Computed values

formula  space group  theory  Pugh's ratio B/G  vl [km s⁻¹]  shear wave velocity [km s⁻¹]  average sound velocity [km s⁻¹]  θD [K]  glass limit of κ_lat [W/m-K]
manganese(III) metaphosphate  Cc  r2SCAN+U  2.06  5.39  2.92  3.26  418  1.2